Ti3C2 [R-3m, rhombohedral]
functional: HISS+SOC
N(E) within ~0.2 eV of E_F: 0.439 states/eV per atom

Au7In3 [P-1, triclinic]
functional: DFT (r2SCAN)
minimum gold–indium bond distance d_min: 2.77 Å
Au–Au nearest-neighbor distance: 2.78 Å

Ti2Cu (101) [I4/mmm, tetragonal], outermost layer a half-occupied layer of Cu, subsurface Ti
functional: DFT (r2SCAN)
out-of-plane displacement of outer copper atoms (positive away from the slab centre): -0.07 Å

BaScCo3 [P3m1, trigonal]
functional: DFT (r2SCAN)
ρ: 4.87 g/cc
energy above the convex hull of competing phases: 80 meV per atom
cohesive energy per atom: 4.13 eV per atom
total density of states (TDOS) at E_F: 0.95 per eV per atom

Hf4CoSi [I422, tetragonal]
functional: DFT (r2SCAN)
Hf-site V_zz: 16.2 ×10²¹ V/m²
quadrupole asymmetry parameter for hafnium: 0.27
absolute value of eQV_zz/h at the hafnium nucleus: 1318 MHz
highest Hf NQR frequency: 280 MHz
Co-site V_zz: -1.38 ×10²¹ V/m²
quadrupole asymmetry parameter for cobalt: 0.06

melt-quenched amorphous Hf0.55Nb0.45O2.23
functional: r2SCAN+rVV10
remark: a learned potential made the glass
average Hf Born effective charge Z*: 5.28 e
average Nb Born effective charge Z*: 5.99 e
average O Born effective charge Z*: -2.51 e

ScHf5Zn6 [Immm, orthorhombic]
functional: DFT (r2SCAN)
ω_p: 2.76 eV
r.m.s. Fermi speed: 3.12 ×10⁵ m/s
ρλ: 21.9 ×10⁻¹⁶ Ω m²
lowest Drude plasma frequency: 2.46 eV
largest intraband plasma frequency: 3.00 eV
ρλ product along the best axis: 19.4 ×10⁻¹⁶ Ω m²

SrPd2Sb [Pnma]
functional: DFT (r2SCAN)
enthalpy of formation: -0.84 eV per atom